First-principles data

According to DFT (PBEsol), a ScHf(202̄1) slab (P6̄m2) has a surface energy σ of 1.67 J/m2.

At the r2SCAN meta-GGA level, the (01-15) surface of VFe6Ge (R-3m) shows a surface energy σ of 2.27 J/m2.